Fe2MnPd (space group Fm-3m) by GGA-PBEsol → cell volume (Z = 4) 198.0 Å³
PtCu2In (space group I-4m2) by HSEsol+SOC → cell volume 114.7 Å³, number of formula units Z 2
CsMg2Mn2As3 (space group P4mm) by r²SCAN+rVV10 → cell volume (8 atoms) 199.4 Å³
LaCuAlSi2 (space group I-4m2) by MACE-MPA-0 (machine-learned potential) → cell volume (Z = 2) 181.1 Å³
Sc2InB2N5 (space group P-1) by SevenNet-l3i5+D3(BJ) (machine-learned potential) → cell volume (20 atoms) 209.6 Å³
ordered W0.5Mo0.5N (space group P-3m1) by r²SCAN (remark: doubtful: the cells may differ in a second way, such as a distortion that only some of them made, so their differences needn't come from the stated change) → cell volume 40.04 Å³, number of atoms in the cell 4
SiC (space group Pm) by GGA-PBEsol → cell volume (Z = 4) 84.10 Å³
Ba2CaH6 (space group Fm-3m) by PET-OMAD-S+D3(BJ) (machine-learned potential) → cell volume (Z = 4) 560.4 Å³
Dy2AlVO6 (space group P2_1/c) by r²SCAN+U → cell volume 213.8 Å³, number of atoms in the cell 20
Rb2FeGaO4 (space group Pc) by r²SCAN+U → cell volume (Z = 2) 270.2 Å³
hcp Lu by MACE-MPA-0 (machine-learned potential) → cell volume (2 atoms) 58.11 Å³
InTiF6 (space group Imma) by r²SCAN → cell volume 633.3 Å³, number of formula units Z 4